compound; case; functional; remark; charge state with the lowest formation energy at every EF in the gap [e]
gallium monoarsenide (GaAs); B-Si pair (B_Ga–Si_As); HSE06; "B_Ga–Si_As(-1) can rearrange into a lower defect; shallow levels aren't counted"; -1